DFT results

Compound & Symmetry & Method & Result \\
\hline
beta-KBiS2 & - & r2SCAN+rVV10 & unit-cell volume (hexagonal axes) 321.7 Å³; number of formula units Z 3 \\
w-BAs & - & GFN1-xTB (tight binding) & volume of the unit cell 52.26 Å³; number of formula units Z 2 \\
Nb6GaTe & Pm-3 & GGA-PBEsol & unit cell volume 138.7 Å³; number of formula units Z 1 \\
Ta2AuLi & Pmmm & MACE-MPA-0 (machine-learned potential) & volume of the unit cell (Z = 1) 65.75 Å³; volume per atom 16.44 Å³ \\